We ran HSE06 on rhombohedral Pm3TmS6 (promethium thulium sulfide) in R-3 (remark: 4f levels left out) and found that its theoretical minimum direct band gap is 3.61 eV. When orthorhombic La2Zn2Sn3 intermetallic in Cmcm is calculated with r2SCAN, the unscreened Drude plasma energy is 2.35 eV, the lowest of the three principal unscreened plasma energies is 2.12 eV, the energy of the lowest plasmon mode is 13.08 eV, the absorptance averaged over the solar spectrum in the opaque limit is 42 %, the fraction of daylight transmitted by a 10-nm-thick film is 19 % and the width of the hyperbolic frequency range is 0.00 eV. When the (110) surface of BiCu3Se4 in I-42m (ending in half a plane of Se over 2 Cu and, on the other side, ending in half a plane of Se over BiCuSe2) is calculated with r2SCAN, the mean specific surface energy is 0.38 J/m2 and the mean tensile surface stress τ (in-plane average) is 0.4 N/m. When monoclinic TlBa2W2ReO12 in C2/c is calculated with r2SCAN, the net spin moment is 0.00 μ_B/atom. When rock-salt tantalum monocarbide in Fm-3m (evaluated at temperature T = 300 K) is calculated with r2SCAN (remark: metallic, and in good metals electrons carry most of the heat; the lattice part leaves out scattering by electrons, so may be too high), the κe (Wiedemann–Franz, 300 K) is 38 W/m-K, the lattice thermal conductivity κL is 150 W/m-K, the lattice thermal conductivity κl in the absence of isotopic disorder is 150 W/m-K, the lattice thermal conductivity including grain-boundary scattering (100 nm grains) is 46 W/m-K, the phonon thermal diffusivity Dph is 54 mm²/s, the CV per unit volume is 2.77 MJ/(m³ K) and the heat-capacity-weighted anharmonic linewidth-to-frequency ratio in percent is 0.31. In the lab, TaC (Fm-3m) shows a thermal conductivity of 0.22 W/(cm K) (fcc B1, 298 K). When holes in Sr4Al6WO16 in I-43m is calculated with r²SCAN + spin-orbit coupling, the largest ratio of power factor to scattering time at 300 K is 5.3 ×10¹⁰ W/(m K² s), the largest ratio of power factor to scattering time at 600 K is 11 ×10¹⁰ W/(m K² s) and the largest ratio of power factor to scattering time at 900 K is 14 ×10¹⁰ W/(m K² s). We ran r2SCAN on monoclinic Ca4RhZn intermetallic in C2/c and found that its width of the hyperbolic frequency range is 0.00 eV and its mean imaginary part of the interband dielectric function from 800 to 2500 nm is 38. We ran r2SCAN on fluorite-type PtSn2 in Fm-3m and found that its density of states at the Fermi level with spin-orbit coupling is 0.32 per eV per atom. We ran r2SCAN on orthorhombic V5Ru6Ga intermetallic in Cmmm and found that its density of electronic states at εF is 0.70 per eV per atom. We ran r²SCAN with HSE06 band edges on a nitrogen vacancy in pyrite-type GeN2 (μi fixed by the host's decomposition phases) and found that its formation energy E_f of the defect with charge -1 for a Fermi level at the top of the valence band is 3.78 eV, its formation energy E_f of the defect with charge -2 for a Fermi level at the top of the valence band is 6.71 eV and its formation energy E_f of the defect with charge -3 for a Fermi level at the top of the valence band is 9.67 eV. We ran r2SCAN on orthorhombic Fe3N2S in Cmc21 and found that its average volume per atom is 13.1 Å³/atom. When tetragonal Sc2CoIr5B2 (scandium cobalt iridium boride) in P4/mbm is calculated with r2SCAN, the Bader partial charge averaged over Sc sites is 1.68 e, the Bader partial charge averaged over Co sites is 0.49 e, the Bader partial charge averaged over Ir sites is -0.81 e and the Bader partial charge averaged over B sites is 0.09 e. We ran r²SCAN+SOC on PdZn7 in Fm-3m and found that its density of states N(E) averaged over approximately EF ± 0.4 eV is 0.235 states/eV per atom. We ran r2SCAN on hexagonal molybdenum disulphide (MoS2) in P63/mmc (remark: a coarse k-mesh leaves it low) and found that its ε∞ is 14.7. Measurements on MoS2 (2H, P63/mmc) find an electronic permittivity of 6.25 (single crystal, along c, 298 K, infrared reflectance). We ran r²SCAN with HSE06 band edges on an oxygen self-interstitial in scheelite-type barium molybdate in I41/a (at the chemical potential limit most favorable to the defect) and found that its defect formation energy at mid-gap is 2.29 eV. When mobile holes (h⁺) in tetragonal Ba2Ca2P2Se in I4/mmm is calculated with HSE06 + spin-orbit coupling, the thermopower S with 1e+18 carriers/cm³ at 900 K is 562 μV/K, the thermopower S with 1e+19 carriers/cm³ at 900 K is 470 μV/K, the thermopower S with 1e+20 carriers/cm³ at 900 K is 277 μV/K and the thermopower S with 1e+21 carriers/cm³ at 900 K is 112 μV/K. When tetragonal BaRhCuSb2 (barium rhodium copper antimonide) in P4/nmm is calculated with HSE06, the theoretical band gap in the presence of spin-orbit coupling is 0.00 eV. We ran r2SCAN on monoclinic Sr2CePuN4 (strontium cerium plutonium nitride) in P2/m and found that its density-of-states mass of conduction electrons is 5.5 mₑ, its effective DOS Nc (T = 300 K) is 3.2e+20 cm^-3, its E(next same-spin CB) − E(lowest CB) is 0.01 eV, its mh is 1.5 mₑ, its hole density-of-states effective mass is 1.8 mₑ and its hole effective density of states (Nv) at 300 K is 6.3e+19 cm^-3. When orthorhombic Gd2GaSbO7 in Imma (compare: mixture) is calculated with PBEsol, the volume V from the PBE functional revised for solids (PBEsol) is 12.25 Å³/atom, the PBEsol formation enthalpy ΔHf at 0 K is -2.598 eV/atom and the largest magnetic moment on any atom in GGA-PBEsol is 6.77 μB. When wurtz-stannite AgCd2GaS4(100) on monoclinic PrCuS2(001) is calculated with r²SCAN+rVV10, the interface separation energy is 1.03 J/m2, the shortest nearest-neighbour distance across the interface is 2.29 Å and the dipole-induced potential shift at the interface is 0.24 eV. When monoclinic V2Ga2Al7 intermetallic in C2/m is calculated with r2SCAN, the net spin moment is 0.00 μ_B/atom. We ran r2SCAN on MgRhGa in I4mm and found that its net spin moment is 0.08 μ_B/atom. When Ba3NiRuIrO9 in P-3m1 is calculated with r²SCAN+U, the n(Ir 5d) per atom summed over filled states is 6.4, the occupied Ir 5d band centre relative to EF is -4.74 eV, the n(O 2p) per atom summed over filled states is 5.0 and the occupied O 2p band centre relative to EF is -3.82 eV. We ran r2SCAN on orthorhombic lithium triniobate (LiNb3O8) in Cmcm and found that its energy separation ΔE to the next valence band is 0.00 eV. When Mn3GeC in Cmcm is calculated with r2SCAN, the maximum magnetic moment on an individual atom is 2.78 μB, the μ_0M_s is 0.00 T, the absolute value of the spin polarization at EF is 0.00 % and the ferromagnetic stabilization energy relative to the lowest competing magnetic order is -21.6 meV per magnetic atom. When Fm-3m LiF(100) on I4mm Pb2ZrTiO6(110) [perovskite (100)] is calculated with r²SCAN+rVV10, the interface separation energy is 1.28 J/m2, the shortest nearest-neighbour distance across the interface is 2.11 Å and the dipole-induced potential shift at the interface is -0.190 eV. When monoclinic MgAg6In5 intermetallic in C2/m is calculated with r2SCAN, the n(Ag 4d) per atom summed over filled states is 9.8, the occupied Ag 4d band centre relative to EF is -5.13 eV, the n(In 5s) per atom summed over filled states is 1.3, the occupied In 5s band centre relative to EF is -5.54 eV, the n(In 5p) per atom summed over filled states is 2.4 and the occupied In 5p band centre relative to EF is -3.54 eV. We ran HSE06 on interstitial C in amorphous SiO2 (remark: this method missed its lab check; a learned potential made the glass; HSE06 spreads holes too much in silica) and found that its σ of the vertical level E − EV over sites, q = +2 → +1 is 0.20 eV, its σ of the vertical level E − EV over sites, q = +1 → 0 is 0.74 eV, its σ of the vertical level E − EV over sites, q = 0 → +1 is 0.13 eV, its σ of the vertical level E − EV over sites, q = 0 → -1 is 0.11 eV, its σ of the vertical level E − EV over sites, q = -1 → 0 is 0.77 eV and its σ of the vertical level E − EV over sites, q = -2 → -1 is 0.50 eV. When cubic Ca3BiBr3 (calcium bismuth bromide) in Pm-3m is calculated with r²SCAN shifted to the HSE06 gap + spin-orbit coupling, the α_direct at λ = 589 nm is 3.9 per μm and the ideal solar conversion efficiency of a 0.5 micron thick PV cell without phonon-assisted absorption is 23.9 %. When orthorhombic CuZn2Ga intermetallic in Pmm2 is calculated with PBEsol, the formation energy per atom is -0.01 eV/atom. When cubic chromium monosilicide (CrSi) in P213 is calculated with PBE, the local spin moment on Cr is 0.29 μB. We ran r²SCAN+rVV10 with HSE06 band edges on aluminum incorporated on the magnesium sublattice in tetragonal MgCdZn2Te4 (magnesium cadmium zinc telluride) in I-42m (at the chemical potential limit most favorable to the defect) and found that its defect formation energy at mid-gap is 0.01 eV.